Calculated properties

| Compound | Symmetry | Case | Theory | Result |
|---|---|---|---|---|
| NaC2O2 | P21/c | at 300 K | r²SCAN | frequency below which phonons contribute 50% of κ<sub>L</sub> 56 cm-1; frequency below which phonons contribute 90% of κ<sub>L</sub> 141 cm-1 |
| BaGdCuSe3 | Cmcm | at 300 K | r2SCAN+rVV10 | frequency below which phonons contribute 50% of κ<sub>L</sub> 40 cm-1; frequency below which phonons contribute 90% of κ<sub>L</sub> 107 cm-1 |
| Zr<sub>5</sub>Sb<sub>3</sub>S | P6<sub>3</sub>/mcm | absolute temperature 300 K | r²SCAN | frequency below which phonons contribute 50% of κ<sub>L</sub> 67 cm-1; frequency below which phonons contribute 90% of κ<sub>L</sub> 163 cm-1 |
| Ba<sub>2</sub>BN<sub>2</sub>F | Pnma | absolute temperature 300 K | r²SCAN | frequency below which phonons contribute 90% of κ<sub>L</sub> 99 cm-1 |
| Co<sub>10</sub>Ge<sub>3</sub>O<sub>16</sub> | R-3m | absolute temperature 600 K | r2SCAN+U | frequency below which phonons contribute 50% of κ<sub>L</sub> 83 cm-1; frequency below which phonons contribute 90% of κ<sub>L</sub> 166 cm-1 |
| GaAl2CrS6 | C2/c | at 600 K | r²SCAN | frequency below which phonons contribute 50% of κ<sub>L</sub> 53 cm-1; frequency below which phonons contribute 90% of κ<sub>L</sub> 136 cm-1 |
| ordered Mg<sub>0.5</sub>Zn<sub>0.5</sub>Se | Cm | absolute temperature 300 K | r2SCAN+rVV10 | frequency below which phonons contribute 50% of κ<sub>L</sub> 43 cm-1; frequency below which phonons contribute 90% of κ<sub>L</sub> 93 cm-1 |
| Zn<sub>2</sub>GaV<sub>3</sub>O<sub>8</sub> | R-3 | absolute temperature 600 K | r2SCAN+U | frequency below which phonons contribute 50% of κ<sub>L</sub> 71 cm-1; frequency below which phonons contribute 90% of κ<sub>L</sub> 190 cm-1 |
| BeHgTe2 | Pna21 | 300 K | r2SCAN+rVV10 | frequency below which phonons contribute 50% of κ<sub>L</sub> 19 cm-1; frequency below which phonons contribute 90% of κ<sub>L</sub> 70 cm-1 |
| CsCa(CO3)F | P-62m | at 300 K | r²SCAN | frequency below which phonons contribute 90% of κ<sub>L</sub> 267 cm-1 |
| CaNi<sub>2</sub>Fe(PO<sub>4</sub>)<sub>3</sub> | Imma | absolute temperature 600 K | r2SCAN+U | frequency below which phonons contribute 50% of κ<sub>L</sub> 65 cm-1; frequency below which phonons contribute 90% of κ<sub>L</sub> 395 cm-1 |
| ordered In<sub>0.5</sub>Ga<sub>0.5</sub>AlO<sub>3</sub> | C2/c | absolute temperature 300 K | r²SCAN | frequency below which phonons contribute 50% of κ<sub>L</sub> 65 cm-1; frequency below which phonons contribute 90% of κ<sub>L</sub> 219 cm-1 |